DFT results

Compound & Symmetry & Case & Theory & Result \\
\hline
K$_{4}$B$_{10}$O$_{15}$(OH)$_{4}$ & No. 15 & nitrogen incorporated on the oxygen sublattice (N$_{O}$), site 8f at 0.17 0.49 0.03 & r²SCAN with HSE06 band edges & zero-phonon line (ZPL) for electron capture at q = 0 4.07 eV; reorganisation energy λ for electron capture by a centre of charge 0 1.40 eV; mean energy of the phonons coupled to electron capture by a center of charge 0 120 meV; classical barrier for nonradiative electron capture in the 0 charge state 1.27 eV; emission peak energy for radiative electron capture in charge state 0 2.67 eV; spectral width of the emission at T = 300 K (e⁻ capture, initial q = 0) 0.98 eV \\
Ta6O13(TeO3)2 & P63/m & Cl on O's site, site 12i at 0.06 0.63 0.56 & r²SCAN+rVV10 with HSE06 band edges & ZPL energy for hole capture by the -1 charge state 2.80 eV; E$_{rel}$ (h⁺ capture at q = -1) 1.25 eV; mean energy of the phonons coupled to hole capture by a centre of charge -1 50 meV; peak emission energy E$_{em}$ for hole capture at charge -1 (if radiative) 1.55 eV; FWHM at 300 K of the luminescence from hole capture by a centre of charge -1 0.68 eV \\
MgZn$_{2}$(AsO$_{4}$)$_{2}$ & No. 14 & missing arsenic atom (v$_{As}$) & r²SCAN with HSE06 band edges & ZPL energy for hole capture by the -1 charge state 2.60 eV; E$_{rel}$ (h⁺ capture at q = -1) 1.09 eV; mean energy of the phonons coupled to hole capture by a centre of charge -1 49 meV; Huang–Rhys factor (lower bound) for hole capture in the -1 charge state 22.3; classical energy barrier for hole capture by multiphonon emission at charge -1 0.52 eV; peak emission energy E$_{em}$ for hole capture at charge -1 (if radiative) 1.50 eV \\
Sr$_{2}$TaN$_{3}$ & No. 36 & carbon incorporated on the nitrogen sublattice (C$_{N}$), site 4a at 0 0.39 0.13 & r²SCAN with HSE06 band edges & zero-phonon line (ZPL) for electron capture at q = 0 1.81 eV; reorganisation energy λ for electron capture by a centre of charge 0 0.37 eV; mean energy of the phonons coupled to electron capture by a center of charge 0 66 meV; lower-bound estimate of the Huang–Rhys parameter S for electron trapping in charge state 0 5.6; classical barrier for nonradiative electron capture in the 0 charge state 1.39 eV; emission peak energy for radiative electron capture in charge state 0 1.43 eV \\